Simulation summary

compound, functional, remark, result
Rh (111)–Sn-terminated SrSnO₃ (010) interface, r2SCAN+rVV10, this method failed a lab check: a work of adhesion's change between two substrates, ideal work of separation 2.10 J/m²; work of adhesion (limited to the metal's work of cohesion) 2.10 J/m²; wetting angle θ 102 degrees
film of TiH₂ (112) (I4/mmm) on Cu (110) (Fm3̄m), r2SCAN+rVV10, -, ideal work of separation 2.38 J/m²; shortest interatomic distance across the interface 1.81 Å; work function difference (TiH₂ minus Cu) -1.35 eV
P63/mmc Mo2GaC(0001) on Pn-3m Cu2O(111), r2SCAN+rVV10, this method failed a lab check: work of separation, ideal work of separation 3.11 J/m²
film of KZnF₃ (100) (Pm3̄m) on CoCr₂O₄ (100) (Fd3̄m), r2SCAN+rVV10, -, ideal work of separation 1.66 J/m²; shortest interatomic distance across the interface 1.89 Å; interface dipole barrier -1.99 eV
"film of Ca₂ZnN₂ (001) (I4/mmm) on BN (110) (F4̄3m), coincidence cell 2", r2SCAN+rVV10, -, ideal work of separation 0.613 J/m²; shortest interatomic distance across the interface 2.77 Å; interface dipole barrier -1.80 eV
film of Pt₂Si (100) (I4/mmm) on V₈N (110) (P4₂/mnm), r2SCAN+rVV10, -, ideal work of separation 4.52 J/m²; shortest interatomic distance across the interface 2.40 Å; work function difference (Pt₂Si minus V₈N) 1.51 eV
Sb (0001)–Sc₂Si₂O₇ (110) interface, r2SCAN+rVV10, this method failed a lab check: a work of adhesion's change between two substrates, ideal work of separation 0.34 J/m²; work of adhesion (limited to the metal's work of cohesion) 0.34 J/m²; wetting angle θ 83 degrees
Mo (110)–WSi-terminated W₅Si₃ (110) interface, r2SCAN+rVV10, this method failed its lab check, ideal work of separation 4.97 J/m²; work of adhesion (limited to the metal's work of cohesion) 4.97 J/m²; wetting angle θ 62 degrees